First-principles data

Within PBE+D4, CaF2 [P42/mnm] is found to have a conventional cell volume of 98.77 Å³ and a number of formula units Z of 2.
Within PBE, Mn3Sb4 [C2/m] is found to have a unit cell volume (Z = 2) of 300.4 Å³ and a volume per atom of 21.46 Å³.
Within r2SCAN+rVV10, PtVTe5 [Cmcm] is found to have a volume of the conventional unit cell of 751.0 Å³, a number of formula units Z of 4 and a volume per atom of 26.82 Å³.
Within r2SCAN, LaLuPt2 [Amm2] is found to have a cell volume of 184.0 Å³ and a number of atoms in the cell of 8.
ZrSnC2 [P-4m2] was studied in PBEsol, where its unit-cell volume equals 64.70 Å³, its number of atoms in the cell equals 4 and its volume per atom equals 16.18 Å³.
Rb3LaPm2S6 [C2/m] was studied in r2SCAN+rVV10, where its conventional cell volume (24 atoms) equals 700.3 Å³.
Within r2SCAN, Ta2Pt3 [I4/mmm] is found to have a cell volume of 165.0 Å³, a number of atoms in the cell of 10 and a volume per atom of 16.50 Å³.
Sc7Sn3 [Immm] was studied in r2SCAN, where its unit-cell volume (Z = 2) equals 457.6 Å³.
BeCdSe2 [I-42d] was studied in PET-MAD-S 1.6 (machine-learned potential), where its unit cell volume equals 354.2 Å³ and its number of formula units Z equals 4.
Within MACE-MPA-0 (machine-learned potential), K2Zn6O7 [P4_2/mnm] is found to have a cell volume of 413.6 Å³, a number of formula units Z of 2 and a volume per atom of 13.79 Å³.
Within HSE06, Ta3Mo2WB6 [C2] is found to have a volume of the unit cell (24 atoms) of 256.2 Å³ and a volume per atom of 10.67 Å³.
BaMg2AgZn [I4mm] was studied in r2SCAN+SOC, where its volume of the unit cell equals 262.7 Å³, its number of formula units Z equals 2 and its volume per atom equals 26.27 Å³.
LuCuSn [P6_3/mmc] was studied in r2SCAN+SOC, where its conventional cell volume (Z = 2) equals 122.8 Å³.
Au3In3Sn [R-3] was studied in r2SCAN, where its unit cell volume (hexagonal axes) equals 1016 Å³, its number of formula units Z equals 6 and its volume per atom equals 24.19 Å³.
scheelite lutetium niobate [I4_1/a] was studied in r2SCAN, where its cell volume equals 285.1 Å³ and its number of formula units Z equals 4.
potassium hexafluoroaurate [R-3] was studied in r2SCAN, where its conventional cell volume (hexagonal axes) equals 350.2 Å³, its number of formula units Z equals 3 and its volume per atom equals 14.59 Å³.